Simulation summary

When K₂O (dipotassium oxide) in R-3m is calculated with r2SCAN+D3(BJ), the ρ is 2.328 g/cc, the average distance from each atom to its closest neighbor is 2.651 angstrom, the a is 4.230 angstrom, the c-axis lattice parameter is 26.02 angstrom and the average nearest-neighbor distance at the 3-coordinate K site is 2.656 angstrom. Experimentally, K2O (cubic, Fm-3m) has a density of 2.32 g/cm³ (293 K, listed as specific gravity).

We ran r2SCAN+rVV10 on In2 S7 Sn1 Sr2 in P2₁/m and found that its magnetic moment is 0.00 μB/atom.

When a (010) slab of Pt2 Si1 Tb1 in Pnma (outermost layer a half layer of Pt, subsurface TbSi) is calculated with r2SCAN meta-GGA, the workfunction is 3.86 eV.

When Sr₃(AsO₄)₂ (strontium orthoarsenate) in R-3m is calculated with r2SCAN meta-GGA, the bulk modulus K is 92 GPa.

When Ti5TaPt6 in Cmmm is calculated with EAM (force field) (remark: without LO-TO splitting), the top zone-centre optical mode is 250 cm-1.

When Cu5 La2 Zn12 in R-3m is calculated with r2SCAN+rVV10, the ρ is 7.85 g/cc, the energy above the convex hull of competing phases is 20 meV atom⁻¹, the atomization energy per atom is 2.86 eV/atom and the electronic DOS g(EF) is 0.39 per eV per atom.

We ran r2SCAN meta-GGA on LiDyO2 in P21/c and found that its wavenumber ν̃ of the most intense IR line is 281 cm-1, its integrated intensity of the strongest infrared absorption band is 607 km/mol, its total infrared intensity is 2797 km/mol and its maximum polar-mode LO frequency ωLO is 709 cm-1.

When As4 K6 Nb1 in P6₃mc is calculated with r2SCAN+rVV10, the ΔEf is -0.62 eV/atom.

When Bi6 Si1 Te10 in R-3m is calculated with HSE06 hybrid DFT, the theoretical minimum direct energy gap is 0.91 eV and the theoretical energy gap including spin-orbit interaction is 0.00 eV.

When amorphous Si78Al12Ti10 oxide is calculated with a learned potential, the mass density is 2.265 g/cc, the atomic density (N) is 65.767 atoms/nm³ and the mean cation co-ordination number is 4.051.

When LaPd₃(111)/Pt₂Ge(11-21) is calculated with r2SCAN+rVV10, the interface separation energy is 2.73 J m-2, the minimum atom–atom distance between film and substrate is 2.48 angstrom and the interfacial contact potential is -1.79 eV.

We ran r2SCAN+rVV10 on C12H16CuN4O4 in P21/c and found that its bulk modulus K is 19 GPa.

When Nb4 Pd5 in I4/mmm is calculated with HISS, the near-Fermi-level density of states (DOS, window half-width ≈ 0.4 eV) is 0.547 states/eV per atom.

We ran HSE06 hybrid DFT on a (112) slab of Ga2 O14 P4 Sr1 in P-1 (outermost layer O, subsurface a half layer of O and O, from the bulk band edges) and found that its E_vac − E_VBM is 10.00 eV.

When Ca2 Fe1 O6 Te1 in P-1 is calculated with r2SCAN+U, the magnetic moment is 0.00 μB/atom.

We ran r2SCAN meta-GGA on Ba1 Cu1 Pd1 Si2 in I-4m2 and found that its Ba-5d N(EF) per eV per Ba atom is 0.58, its Pd-4d N(EF) per eV per Pd atom is 0.33, its Cu-3d N(EF) per eV per Cu atom is 0.16 and its Si-3p N(EF) per eV per Si atom is 0.59.